Crystal  Symmetry  Case  Method  Remark  Result
GaO8RhSb2  Imm2, No. 44  -  r2SCANh  -  calculated electronic band gap 1.47 eV
Sn4Zn  I4/mmm, No. 139  -  r2SCAN  -  σ_abs/V for a small spherical nanoparticle in water at λ = 400–700 nm 8.6 μm²/μm³; σ_abs/V for a small spherical nanoparticle in water at λ = 700–1350 nm 0.94 μm²/μm³
La6RhIr2Pd  R3  -  r2SCAN  -  wavelength at the reflectance minimum 610 nm; reflectivity at the dip wavelength 43 %
amorphous silicon aluminum oxynitride (Al/(Si+Al) = 0.12, N/(N+O) = 0.66)  -  -  r2SCAN+rVV10  a learned potential made the glass  average Born effective charge of Al 2.80 e; average Born effective charge of N -2.31 e; average Born effective charge of O -1.98 e; average Born effective charge of Si 3.26 e
Ni3PtSi4  P21/m  dilute B solute on Si's site  r2SCAN  -  ΔH_sol at saturation 0.95 eV; solute misfit volume -6.8 Å³ per solute atom
InLiO6Si2 clinopyroxene  -  CB electrons  HSE06+SOC  -  S (300 K, doping 1e+18 cm⁻³) -395 uV/K; S (300 K, doping 1e+19 cm⁻³) -205 uV/K; S (300 K, doping 1e+20 cm⁻³) -65 uV/K
NbMoWSSe5  Cm  +2.4% biaxial strain in the (001) plane  GFN1-xTB (tight binding)  doubtful: the average over energy may be far from the value at the Fermi level itself, and can even change the other way  mean density of states in a window of roughly ±0.2 eV centred on E_F 0.659 states/eV per atom
WCu3  Pm-3m  -  r2SCAN+SOC  -  mean density of states in a window of roughly ±0.2 eV centred on E_F 1.209 states/eV per atom; maximum local spin moment 0.755 μ_B; largest single-atom μ_orb (magnitude) 0.028 μ_B